With PET-OMat-S (machine-learned potential), we obtain for Ti2Si5C7 in R3m a unit-cell volume (hexagonal axes) of 474.3 Å³ and a number of atoms in the cell of 42.
With r²SCAN+SOC, we obtain for strontium silver germanide (SrAgGe₃) in Fmm2 a volume of the unit cell of 438.5 Å³ and a number of atoms in the cell of 20.
Calculations on LiNO2 in Imm2 with SevenNet-l3i5 (machine-learned potential) yield a conventional cell volume (Z = 2) of 86.56 Å³ and a volume per atom of 10.82 Å³.
Calculations on rubidium hexafluoroarsenate(V) in R3̄ with PBE (remark: doubtful) yield a cell volume (hexagonal axes) of 432.6 Å³ and a number of formula units Z of 3.
Calculations on rock-salt NaF in Fm-3m with PET-MAD-S 1.6 (machine-learned potential) yield a conventional cell volume of 97.20 Å³ and a number of atoms in the cell of 8.
Calculations on zirconium antimonide (ZrSb) in Cmcm with r²SCAN yield a volume of the unit cell of 570.7 Å³ and a number of atoms in the cell of 24.
Calculations on tantalum niobium carbide (TaNbC) in Fmmm with SevenNet-l3i5 (machine-learned potential) yield a volume of the unit cell (24 atoms) of 317.4 Å³ and a volume per atom of 13.22 Å³.
With PET-OMat-S (machine-learned potential), we obtain for hexagonal-diamond Ge in P63/mmc a cell volume of 95.85 Å³, a number of atoms in the cell of 4 and a volume per atom of 23.96 Å³.
Calculations on zinc-blende aluminium nitride with SOGGA yield a unit-cell volume (Z = 4) of 83.59 Å³.
With vdW-DF, we obtain for SnGeSe2 in Pmn21 a volume of the unit cell of 242.2 Å³, a number of atoms in the cell of 8 and a volume per atom of 30.28 Å³.
With r²SCAN+D3(BJ), we obtain for rubidium sodium hydride (RbNa₂H₃) in Immm a volume of the unit cell (12 atoms) of 213.7 Å³ and a volume per atom of 17.81 Å³.
With r²SCAN, we obtain for actinium magnesium tin oxide (Ac₂MgSnO₆) in P2₁/c a unit cell volume of 270.2 Å³ and a number of formula units Z of 2.
With BEEF-vdW, we obtain for rock-salt LaN in Fm-3m a conventional cell volume (8 atoms) of 151.1 Å³ and a volume per atom of 18.89 Å³.
With r²SCAN, we obtain for vanadium iron arsenide (VFeAs₂) in Pmc2₁ a cell volume V of 124.0 Å³ and a number of atoms in the cell of 8.
Calculations on lead molybdenum tungsten oxide (Pb₆MoW₃O₁₈) in R3 with MACE-MPA-0 (machine-learned potential) yield a unit-cell volume (hexagonal axes, 84 atoms) of 1482 Å³.
Calculations on Ti₂Ge₂O₅ in Pmma with r²SCAN+U yield a unit cell volume (Z = 2) of 237.2 Å³ and a volume per atom of 13.18 Å³.
With r²SCAN, we obtain for potassium iron nickel arsenide (K₃Fe₄Ni₂As₆) in C2/m a unit-cell volume (30 atoms) of 622.2 Å³ and a volume per atom of 20.74 Å³.
Calculations on Al₈P₆SbAs in R3m with PET-OMAD-S (machine-learned potential) yield a volume of the conventional unit cell (hexagonal axes) of 1040 Å³ and a number of formula units Z of 3.
With HSE06, we obtain for rutile molybdenum(IV) oxide a volume of the unit cell (Z = 2) of 67.67 Å³.
With r²SCAN, we obtain for lanthanum iridium silicide (LaIr₂Si₂) in I4/mmm a unit cell volume of 176.5 Å³, a number of atoms in the cell of 10 and a volume per atom of 17.65 Å³.
Calculations on Cs2PtTe2 in Cmmm with r²SCAN+rVV10 yield a cell volume of 375.7 Å³ and a number of formula units Z of 2.
Calculations on magnesium boride (Mg₂B₅) in P6/m with r²SCAN yield a unit cell volume of 198.7 Å³, a number of formula units Z of 3 and a volume per atom of 9.460 Å³.
Calculations on cesium gold selenide (CsAuSe₃) in C2/c with HSE06 yield a unit cell volume (20 atoms) of 699.1 Å³.
With r²SCAN+D3(BJ), we obtain for BTe in Fmm2 a unit cell volume (16 atoms) of 335.8 Å³.
Calculations on copper manganese chromium oxide (Cu₂MnCr₃O₈) in R3̄m with r²SCAN+U yield a conventional cell volume (hexagonal axes) of 431.3 Å³ and a number of atoms in the cell of 42.
With PBE+U, we obtain for Li2MoNi3O8 in P63mc a unit cell volume of 285.0 Å³ and a number of atoms in the cell of 28.
With PBEsol, we obtain for B2 AuZn a unit cell volume (2 atoms) of 30.49 Å³.
With r²SCAN+rVV10, we obtain for tin mercury zinc selenide (SnHg₂Zn₂Se₅) in R3m a unit cell volume (hexagonal axes, 30 atoms) of 821.5 Å³ and a volume per atom of 27.38 Å³.
With r²SCAN, we obtain for PbSbO₂I in Cmcm a unit cell volume (20 atoms) of 444.3 Å³.
Calculations on Nb3In in P63/mmc with MACE-MPA-0 (machine-learned potential) yield a unit cell volume (Z = 2) of 151.9 Å³ and a volume per atom of 18.99 Å³.
Calculations on iron palladium nickel boride (FePdNi₂B₂) in Fmm2 with SevenNet-l3i5 (machine-learned potential) yield a unit cell volume (24 atoms) of 230.8 Å³.
Calculations on the Ir-Au compound IrAu in P6̄m2 with PBEsol yield a cell volume of 31.06 Å³, a number of formula units Z of 1 and a volume per atom of 15.53 Å³.